First-principles data

SevenNet-l3i5 (machine-learned potential) predicts that L10 NiCo (P4/mmm) has a unit cell volume (2 atoms) of 21.70 Å³. MACE-MPA-0 (machine-learned potential) predicts that HfGeSi$_2$O$_8$ (P2$_1$) has a unit cell volume of 440.0 Å³ and a number of formula units Z of 2. DFT (r2SCAN) gives HfZrNi2 (Amm2) a unit cell volume of 130.1 Å³ and a number of atoms in the cell of 8. CHGNet 0.3.0 (machine-learned potential) predicts that TlF (thallium monofluoride) (F-43m) has a unit cell volume (8 atoms) of 240.1 Å³. DFT (r2SCAN) gives Zn$_2$LaPN$_4$ (I-42m) a unit cell volume (16 atoms) of 190.9 Å³ and a volume per atom of 11.93 Å³. DFT (r2SCAN) gives Zn$_{13}$Eu (Fm-3c) a unit cell volume (112 atoms) of 1747 Å³. hybrid DFT (HSE06) predicts that B$_3$P$_3$N$_8$ (C2) has a unit cell volume of 211.1 Å³ and a number of formula units Z of 2. DFT (PBEsol) predicts that TiZrSi$_2$ (P2$_1$/m) has a unit cell volume (8 atoms) of 127.9 Å³.